First-principles data

r2SCAN+rVV10 and r2SCAN gives TiO(IO₃)₂ in Cmc2₁ an electron Frohlich coupling of 2.53, an electron polaron binding of 187 meV, an electron polaron mass of 2.1 m_e and a mean longitudinal polar phonon of 71 meV.
r2SCAN with the coupling to phonons predicts that ScNb₄B₆P₂ in P6̄m2 (spin-orbit: if heavy) has a Sommerfeld coefficient γ in r2SCAN, with any correction for spin-orbit coupling of 9.59 mJ/(mol K²).
r2SCAN meta-GGA gives Pt₈In₂As in P4/mmm a nearest neighbours (Pt–As) of 2.52 Å, a nearest neighbours (Pt–In) of 2.83 Å and a nearest neighbours (Pt–Pt) of 2.83 Å.
r2SCAN meta-GGA gives Cu₃AsS₄ in P4̄3m (+2.4% isotropic strain within the (001) plane) a density of 4.422 g/cm³, a mean distance to the nearest neighbour of 2.286 Å, a shortest distance from S to its first shell of neighbours of 2.281 Å, a longest distance from S to its first shell of neighbours of 2.313 Å and a strain normal to the (001) plane of -3.029 %. In the lab, unstrained Cu3AsS4 (enargite, Pmn21) shows a density of 4.5 g/cm³.